First-principles data

crystal  space group  system  theory  remark  result  measured
Sr5CaO6  No. 12  -  LDA  -  volume 15.8 Å³ per atom  -
Ca2NiSi  No. 160  -  r2SCAN+rVV10  -  Drude plasma energy ħΩ_p 3.73 eV; root mean square (RMS) electron velocity on the Fermi surface 4.79 ×10⁵ m/s; bulk resistivity × electron mean free path 19.2 ×10⁻¹⁶ Ω m²; minimum unscreened plasma frequency 2.22 eV; ωp,max 4.29 eV; resistivity–mean free path product along the best axis 15.4 ×10⁻¹⁶ Ω m²  -
FeWO4Cl  P4/nmm  -  r2SCAN+U+rVV10 and HSE06  -  frequency of the most intense IR-active phonon 827 cm-1; absolute infrared intensity of the most intense band 4566 km/mol; total IR intensity 7122 km/mol; wavenumber of the highest-lying longitudinal polar phonon 994 cm-1  -
ScTeSe4  C2/m  (310) surface, ending in half a plane of Te over Se  r2SCAN+rVV10  -  E_vac − EF 5.17 eV  -
Ta2FeB2  P4/mbm  -  r2SCAN, for its lowest face  -  surface energy 3.22 J m⁻²; electron work function 4.51 eV  -
MgSnIn4S8  No. 160  neutral S-site vacancy (next to 2 In, 1 Mg and 1 Sn), 28-atom cell, from the pure elements  r²SCAN  -  formation energy E_f 1.99 eV  -
LaCuSnS3  No. 11  -  r²SCAN  -  enthalpy of formation -1.23 eV/atom  -
ScFe4Al  No. 216  -  r²SCAN  -  spontaneous magnetization 1.20 T; Fermi-level spin polarization -54 %  -
La3Mg7In4  No. 12  (112) surface plane  r2SCAN+rVV10  -  surface energy 0.97 J m⁻²  -
IGZO  No. 10  complex of Al on the Zn site and a Ga-site vacancy, an ordered alloy  HSE06  Al_Zn–v_Ga(-2) can rearrange into a lower defect; Al_Zn–v_Ga can rearrange into a lower defect; v_Ga can rearrange into a lower defect  complex binding energy for Al_Zn (q = +1) + V_Ga (q = -3) ⇌ (Al_Zn-V_Ga) (q = -2) (energy cost of separating the pair) 1.41 eV  -
Ag2Ga2Al3  No. 2  -  r²SCAN  -  Im ε_inter at ħω = 0.5 eV 139; Im ε_inter at ħω = 0.75 eV 78; Im ε_inter at ħω = 1 eV 55; Im ε_inter at ħω = 1.25 eV 39; Im ε_inter at ħω = 1.5 eV 31; Im ε_inter at ħω = 2 eV 23  -
(H3O)I·2H2O  Cc  -  r2SCAN+rVV10  -  calculated direct gap Eg^dir 4.14 eV; calculated band gap with SOC 3.90 eV  -
ZrRhCu2  No. 119  -  r²SCAN  -  σ_abs/V for a small spherical nanoparticle in water at λ = 400–700 nm 11 μm²/μm³; σ_abs/V for a small spherical nanoparticle in water at λ = 700–1350 nm 3.2 μm²/μm³  -
ZrV6Ge6  No. 191  -  r²SCAN  -  electronic DOS at the Fermi energy 0.41 per eV per atom  -
NaBa4CuO4(CO3)2  No. 121  -  r2SCAN + SOC  -  S (undoped, 900 K) -276 uV/K  -
SrPdP  No. 187  -  r²SCAN  -  unscreened free-electron (Drude) plasma energy 4.94 eV; minimum unscreened ħω_p over polarizations 1.55 eV; energy of the lowest-lying plasmon 3.48 eV; onset of interband transitions 0.70 eV; extent of the optically clear region above the plasmon energy 0.00 eV; solar absorptance αs (opaque) 49 %  -
FeSi1−xTix (x = 0.267)  No. 221  configurationally random alloy  r²SCAN  -  enthalpy of formation -0.37 eV/atom  -
TiW2O6  No. 14  -  r²SCAN  -  modulus of elasticity in shear 118 GPa; tensile modulus 307 GPa  -
Mg6PdO8  No. 225  -  HSE06  -  calculated Eg 3.96 eV  -
half-Heusler NdNiBi  -  -  LDA+U  -  volume 23.4 Å³ per atom  -
stannite-type copper cobalt germanium sulfide  -  -  HSE06  -  calculated direct gap Eg^dir 1.92 eV; calculated band gap with SOC 1.88 eV  -
Ti5Sn3  No. 193  -  r2SCAN+DMFT at 600 K with a fixed double counting, paramagnetic  -  Eg (DMFT, paramagnetic) 0.0 eV; mass enhancement m*/m from DFT+DMFT 1.27; maximum DMFT instantaneous local moment √⟨m_z²⟩ 1.64 μB; maximum persistent local moment μ_loc (one Cartesian component, paramagnetic DMFT) 0.21 μB  -
Ag2CuBrCl3  R-3m  -  r2SCAN+U  -  size of the Br NMR quadrupolar coupling CQ 144 MHz; highest-frequency Br NQR line 72.1 MHz; Cl-site Vzz 8.77 ×10²¹ V/m²; asymmetry parameter η of the Cl EFG tensor 0.16; size of the Cl NMR quadrupolar coupling CQ 17.3 MHz; highest-frequency Cl NQR line 8.70 MHz  -
Na2Hf(OH)6  No. 148  -  r2SCAN+rVV10  -  exfoliation energy (E_exf) 32.3 meV Å⁻²; exfoliation energy E_exf 65 meV/atom; exfoliation energy relative to a lower-energy bulk stacking 35.6 meV Å⁻²; monolayer ionization potential 5.90 eV  -
Ag2CdSnSe2S2  Pm  -  OFR2  -  volume 25.7 Å³ per atom  -
La6MgIn5  Cmmm  -  r²SCAN  -  modulus of elasticity in shear 23.7 GPa; tensile modulus 61.2 GPa; lateral contraction ratio ν 0.29; mass per unit volume 6.37 g/cm^3; bulk modulus −V(∂P/∂V) 48.5 GPa; universal anisotropy index (5G_V/GR + KV/KR − 6) 2.4  -
SrRh6Sb3As  No. 187  -  r²SCAN  -  size of the Sb NMR quadrupolar coupling CQ 146 MHz; highest-frequency Sb NQR line 39.8 MHz; As-site Vzz -1.61 ×10²¹ V/m²; asymmetry parameter η of the As EFG tensor 0.00; size of the As NMR quadrupolar coupling CQ 12.1 MHz; highest-frequency As NQR line 6.04 MHz  -
Cs2Pd2NpS4  No. 12  -  r2SCAN+rVV10  -  shortest Pd–S bond length 2.35 angstrom; shortest Np–S bond length 2.71 angstrom; shortest Cs–S bond length 3.50 angstrom  -
Mg3Hg4Se7  No. 160  R3m order with 29% unlike pairs  OFR2  doubtful: it includes the strain energy of another functional's geometry  energy difference ΔE with respect to the R3m arrangement having 14% dissimilar-atom pairs 1.364 meV/atom  -
Sr2AgZn6Al  No. 12  -  r²SCAN  -  volume 21.6 Å³ per atom  -
Mg(NH3)2Br2  No. 62  -  r2SCAN+rVV10  -  enthalpy of formation -0.84 eV/atom  Mg(NH3)2Br2 (phase not stated): formation enthalpy -790 kJ/mol (single crystal)
NbCuAl  No. 107  -  r²SCAN  -  Nb-site Vzz 4.59 ×10²¹ V/m²; asymmetry parameter η of the Nb EFG tensor 0.00; size of the Nb NMR quadrupolar coupling CQ 35.5 MHz; highest-frequency Nb NQR line 5.92 MHz; Cu-site Vzz -1.35 ×10²¹ V/m²; asymmetry parameter η of the Cu EFG tensor 0.00  -